Compound & Symmetry & System & Theory & Remark & Result \\
\hline
Cs$_{3}$Li$_{2}$PuCl$_{9}$ & P$\bar{3}$m1 & - & r2SCAN+rVV10 shifted to the HSE06 gap & - & long-wavelength index of refraction 1.76; optical permittivity ε$_{opt}$ 3.09; real part of the complex refractive index at 589 nm 1.82; birefringence Δn at long wavelengths 0.028; birefringence value (Δn) at λ = 589 nm 0.047; optical absorption edge at 1 μm⁻¹ (direct transitions only) 2.52 eV \\
Y5ScZn4 & Pmmm & - & DFT-r2SCAN & - & calculated band-gap energy 0.00 eV \\
Nb$_{3}$Sb$_{2}$S$_{6}$ & P6$_{3}$/mcm & - & DFT-r2SCAN & - & modulus of elasticity in shear 28.7 GPa; Young modulus 76.0 GPa; ν 0.32; D$_{calc}$ 4.85 g cm⁻³; bulk modulus under hydrostatic loading 72.1 GPa; Ranganathan–Ostoja-Starzewski anisotropy index 4.7 \\
CsIn$_{2}$PuI$_{6}$ & P1 & - & r2SCAN+U & - & electron occupation of the 5f subshell per plutonium atom 5.3; occupied Pu 5f band center relative to the valence band maximum -1.59 eV; electron occupation of the 5p subshell per iodine atom 5.3; occupied I 5p band center relative to the valence band maximum -2.17 eV \\
MnIr2Sn4 & R-3m & - & PBEsol+DMFT & not the ground state & maximum PM-phase persistent d-shell moment 3.176 μ_B; largest instantaneous d-electron local moment 3.375 μ_B \\
La$_{3}$ONS$_{2}$ & C2/m & - & DFT-r2SCAN & - & r2SCAN-calculated gap in the absence of spin-orbit effects 2.28 eV \\
CaAl$_{6}$ & P4/nbm & - & DFT-r2SCAN & - & average partial charge on calcium by Bader partitioning 1.31 e; average partial charge on aluminum by Bader partitioning -0.22 e \\
CsTiSe2 & C2/c & - & r2SCAN+rVV10 shifted to the HSE06 gap & - & n$_{b}$(589 nm) 2.12; index of refraction for 589 nm light polarized perpendicular to the bc-plane 2.18; refractive index at 589 nm for light polarized along c 2.68 \\
IrPtRh$_{2}$ & P2/m & - & MACE-MPA-0 (machine-learned potential) & - & ω$_{max}$(Γ) of the simulation cell 215.9 cm^-1; mixing energy relative to IrRh and PtRh in the R$\bar{3}$m structure 24.96 meV/atom \\
monoclinic hafnium oxide & P2$_{1}$/c & Sn$_{\mathrm{Hf}}$-N$_{\mathrm{i}}$ & DFT-r2SCAN & - & E(3+/2+) - E$_{VBM}$ 0.32 eV; E(2+/+) - E$_{VBM}$ 1.19 eV; E(+/0) - E$_{VBM}$ 1.54 eV; E(0/-) - E$_{VBM}$ 1.77 eV; E(-/3-) - E$_{VBM}$ 2.99 eV \\
Zr$_{2}$SiGeO$_{8}$ & I$\bar{4}$m2 & - & PET-OMAD-S (machine-learned potential) & - & mean atomic volume 11.3 A^3/atom \\
In2Ga9Al & P4/mmm & - & DFT-r2SCAN & - & electron occupation of the 4p subshell per gallium atom 1.9; centre of gravity of the occupied Ga 4p states with respect to the Fermi energy -4.07 eV; electron occupation of the 3p subshell per aluminum atom 1.8; centre of gravity of the occupied Al 3p states with respect to the Fermi energy -5.03 eV \\
Ca$_{6}$Se$_{3}$S$_{2}$ & C2/m & - & MACE-MPA-0 (machine-learned potential) & - & mean atomic volume 27.2 A^3/atom \\
SrCaSF$_{2}$ & P4/mmm & superlattice with 2/2 periodicity & DFT-r2SCAN & - & D$_{calc}$ 3.661 g cm⁻³; mean nearest-neighbour distance 2.510 Å; a 3.795 Å; length of lattice vector c 12.45 Å; average distance from Ca to its 4 nearest neighbors 2.316 Å; average distance from Sr to its 4 nearest neighbors 2.424 Å \\
CdCl2-type cadmium bromide & - & at T = 300 K & r2SCAN+rVV10 & - & cubic anharmonic force as a percentage of the harmonic force at classical thermal displacements 25; percentage share of four-phonon interactions in the scattering of heat-conducting phonons 10; percentage of lattice thermal conductivity from wave-like tunnelling 5 \\
film of silica(001) (I$\bar{4}$2d) (distorted by relaxation) on δ-NbN(100) & - & - & r2SCAN+rVV10 & this method missed its lab check & static dielectric constant κ of the film's parent bulk crystal perpendicular to the interface 4.02; ion-clamped dielectric constant of the film's bulk crystal perpendicular to the film plane 2.21 \\
α-quartz germanium dioxide & - & O 1s photoelectron line & DFT-HSE06 & - & binding energy with respect to the top of the valence band 527.07 eV \\
Bi$_{0.125}$Nb$_{1.875}$O$_{5}$ & C2/c & disordered solid solution & DFT-r2SCAN & - & mean atomic volume 12.2 A^3/atom \\
CrWO$_{4}$ & P2$_{1}$/c & - & r2SCAN+U & - & Pugh's ductility index (B/G) 2.09; longitudinal sound velocity v$_{L}$ 7.13 km/s; transverse wave speed c$_{T}$ 3.85 km/s; v$_{m}$ 4.30 km/s; Θ$_{D}$ 581 K; κ$_{ph}$,min 1.7 W/mK \\
MgSn & Pmmn & - & DFT-r2SCAN & - & ε$_{2}$^inter(3 eV) 16; ε$_{2}$^inter(5 eV) 2.7 \\
NiRuP & F-43m & - & DFT-r2SCAN & metallic, and in good metals electrons carry most of the heat & Pugh's ductility index (B/G) 2.38; longitudinal sound velocity v$_{L}$ 6.72 km/s; transverse wave speed c$_{T}$ 3.49 km/s; v$_{m}$ 3.90 km/s; Θ$_{D}$ 498 K; κ$_{ph}$,min 1.4 W/mK \\
Cs$_{2}$VBr$_{5}$Cl & Fmm2 & - & r2SCAN + spin-orbit coupling & - & m$_{L}$(V) with the spin axis along [1 0 −0.06] -0.066 μ_B; orbital magnetic moment of vanadium with spins along the b axis -0.062 μ_B \\
orthorhombic palladium monosilicide & - & - & PBEsol+DMFT & - & maximum PM-phase persistent d-shell moment 0.006 μ_B; largest instantaneous d-electron local moment 0.779 μ_B; mass enhancement m*/m 1.012 \\
thallium cobalt trichloride & P6$_{3}$/mmc & - & r2SCAN+U & elastically unstable & D$_{calc}$ 4.96 g cm⁻³ \\